Simulation summary

## AlAsHNa (P63mc, hexagonal), under 9 GPa pressure
PET-MAD-S 1.6 (machine-learned potential) results
lowest ω_opt(Γ) (< 0 if imaginary): 93.22 cm⁻¹

## Np3O12Rb2Y (P-1, triclinic)
r²SCAN+U results
Bader volume averaged over Rb sites: 31.4 Å³
Bader volume averaged over Y sites: 12.6 Å³
Bader volume averaged over Np sites: 14.0 Å³
Bader volume averaged over O sites: 17.5 Å³

## BiPSc2 (P63/mmc, hexagonal), under 1 GPa pressure
DFT-r2SCAN results
calculated bandgap: 0.00 eV

## orthorhombic CKNS
DFT-r2SCAN results
electron effective mass for density of states calculations: 1.7 m0
effective density of states for electrons at T = 300 K: 5.7e+19 per cm³
gap to the next-higher conduction band: 0.00 eV
hole effective mass mh*: 1.7 m0
mdh*: 3.1 m0
effective density of states for holes at T = 300 K: 1.4e+20 per cm³